Formula & Symmetry & Theory & Result \\
\hline
ThHfBr2Cl6 & C2 & r²SCAN+rVV10 & D_calc 4.51 g/cm^3; energy relative to competing phases 80 meV/atom; atomization energy per atom 4.54 eV per atom \\
Os2AlB2 & I4/mmm & DFT-PBE & D_calc 12.87 g/cm^3; atomization energy per atom 6.84 eV per atom; electronic density of states at the Fermi level N(EF) 0.26 per eV per atom \\
Cs3AuO2 & Ibam & DFT-r2SCAN & D_calc 5.83 g/cm^3; energy relative to competing phases 108 meV/atom; atomization energy per atom 2.89 eV per atom \\
thallium tetrachloroaurate & C2/c & optB86b-vdW & D_calc 5.46 g/cm^3; energy relative to competing phases -62 meV/atom \\
HfO & Pm-3m & DFT-r2SCAN & D_calc 11.77 g/cm^3; atomization energy per atom 7.20 eV per atom; electronic density of states at the Fermi level N(EF) 0.717 per eV per atom \\
Mn2Se3 & P63/mmc & DFT-r2SCAN & D_calc 5.32 g/cm^3; energy relative to competing phases 61 meV/atom; atomization energy per atom 3.53 eV per atom \\
Ba3Cu2Te & P3m1 & DFT-r2SCAN & D_calc 4.72 g/cm^3; energy relative to competing phases 88 meV/atom; atomization energy per atom 3.34 eV per atom; electronic density of states at the Fermi level N(EF) 0.50 per eV per atom \\
Sn4As3 & R-3m & DFT-r2SCAN & D_calc 6.53 g/cm^3; energy relative to competing phases 14 meV/atom; atomization energy per atom 3.15 eV per atom; electronic density of states at the Fermi level N(EF) 0.28 per eV per atom \\